First-principles data

We ran DFT (r2SCAN) on Ti3V in Fm-3m and found that its CIELAB lightness L* is 71, its CIE a* is 0.00, its b* (CIELAB color) is -8 and its chroma C* is 8.